DFT results

DFT (PBEsol) gives Ta₅WAu₂ (space group P4̄m2, tetragonal) a conventional cell volume of 136.7 Å³ and a number of formula units Z of 1.
DFT (r2SCAN) predicts that Li2ReRu2Ir3 (space group P-6m2) has a conventional cell volume (8 atoms) of 110.2 Å³.
DFT (r2SCAN) predicts that In5GaAl4As2Sb8 (space group C2) has a conventional cell volume of 1228 Å³ and a number of formula units Z of 2.
AM05 predicts that monoclinic HfO₂ (space group P2₁/c, monoclinic) has a conventional cell volume of 137.2 Å³, a number of atoms in the cell of 12 and a volume per atom of 11.43 Å³.
DFT (LDA) gives MgHg₄STe₄ (space group Imm2, orthorhombic) a conventional cell volume of 629.8 Å³ and a number of formula units Z of 2.
DFT (r2SCAN) gives CuMg₂AlSe₄ (space group Pmn2₁, orthorhombic) a conventional cell volume of 383.0 Å³, a number of atoms in the cell of 16 and a volume per atom of 23.94 Å³.
DFT (PBE) predicts that D022 TaAl3 (space group I4/mmm) has a conventional cell volume of 127.4 Å³ and a number of formula units Z of 2.
DFT (r2SCAN) predicts that KIr2SiB (space group I4mm) has a conventional cell volume of 196.8 Å³ and a number of atoms in the cell of 10.
GFN1-xTB (tight binding) gives W₂MoReSe₈ (space group Pmm2, orthorhombic) (remark: doubtful: it relaxed to a cell whose proportions differ from the given one's by over 8%) a conventional cell volume (12 atoms) of 228.5 Å³.
MACE-MPA-0 (machine-learned potential) predicts that YZr8 (space group P6/mmm) has a conventional cell volume (Z = 1) of 214.3 Å³.
DFT (PBEsol) predicts that CdGaSbTe (space group R3m, rhombohedral) has a conventional cell volume (hexagonal axes) of 375.0 Å³ and a number of atoms in the cell of 12.
DFT (LDA) gives Pb₂CaNAs (space group P4/mmm, tetragonal) a conventional cell volume (Z = 1) of 112.1 Å³ and a volume per atom of 22.41 Å³.